Formula & Space group & Theory & Result \\
\hline
SrAsF$_{10}$B & Pnma & r²SCAN & magnitude of the B quadrupole coupling constant 0.050 MHz; highest zero-field quadrupole resonance frequency of the B nuclei 0.026 MHz; main component V$_{zz}$ of the EFG tensor at As -3.45 ×10²¹ V/m²; electric field gradient asymmetry η at the arsenic nucleus 0.02; magnitude of the As quadrupole coupling constant 25.9 MHz; highest zero-field quadrupole resonance frequency of the As nuclei 13.0 MHz \\
Al$_{2}$V$_{3}$Ti$_{2}$ & C2/m & r²SCAN & magnitude of the Al quadrupole coupling constant 3.62 MHz; highest zero-field quadrupole resonance frequency of the Al nuclei 1.03 MHz \\
MgZnTeSe & R3m & r2SCAN+rVV10 & magnitude of the Zn quadrupole coupling constant 0.724 MHz; highest zero-field quadrupole resonance frequency of the Zn nuclei 0.217 MHz; main component V$_{zz}$ of the EFG tensor at Te -7.91 ×10²¹ V/m²; electric field gradient asymmetry η at the tellurium nucleus 0.00; main component V$_{zz}$ of the EFG tensor at Se 5.54 ×10²¹ V/m²; electric field gradient asymmetry η at the selenium nucleus 0.00 \\
CaMgHgF6 & P42nm & r²SCAN & magnitude of the Mg quadrupole coupling constant 3.18 MHz; highest zero-field quadrupole resonance frequency of the Mg nuclei 0.939 MHz \\
LiRbSeCl$_{6}$ & P312 & r2SCAN+rVV10 & magnitude of the Li quadrupole coupling constant 0.012 MHz; highest zero-field quadrupole resonance frequency of the Li nuclei 0.006 MHz; main component V$_{zz}$ of the EFG tensor at Se -0.102 ×10²¹ V/m²; electric field gradient asymmetry η at the selenium nucleus 0.00; main component V$_{zz}$ of the EFG tensor at Cl 21.7 ×10²¹ V/m²; electric field gradient asymmetry η at the chlorine nucleus 0.13 \\
KNaSi2O5 & P21/c & r²SCAN & magnitude of the Na quadrupole coupling constant 3.23 MHz; highest zero-field quadrupole resonance frequency of the Na nuclei 1.81 MHz \\
MoAlLaO$_{6}$ & P312 & r²SCAN & magnitude of the Al quadrupole coupling constant 1.21 MHz; highest zero-field quadrupole resonance frequency of the Al nuclei 0.364 MHz; main component V$_{zz}$ of the EFG tensor at Mo 1.95 ×10²¹ V/m²; electric field gradient asymmetry η at the molybdenum nucleus 0.00; magnitude of the Mo quadrupole coupling constant 1.04 MHz; highest zero-field quadrupole resonance frequency of the Mo nuclei 0.311 MHz \\
InNi$_{6}$Sc$_{13}$ & R$\bar{3}$m & r²SCAN & magnitude of the In quadrupole coupling constant 20.1 MHz; highest zero-field quadrupole resonance frequency of the In nuclei 3.36 MHz \\